Mo3B (Cmcm, orthorhombic) by DFT-r2SCAN → wavelength (dip in reflectance) 420 nm, reflectance (dip in reflectance) 55 %
C8H5CuN2O2 (P2_1/c, monoclinic) by r2SCAN + SOC → r2SCAN gap with the coupling 0.75 eV
Cs2CeCl4F2 (C2/m, monoclinic) by DFT-HSE06 → computed least direct gap 3.41 eV, computed band gap with spin-orbit coupling 3.34 eV
KNdS2 (R-3m, rhombohedral), F replacing S (FS) by r2SCAN+rVV10 with HSE06 band edges (remark: 4f levels left out) → transition level above valence band (+1/0) 3.07 eV, transition level below conduction band (+1/0) 0.06 eV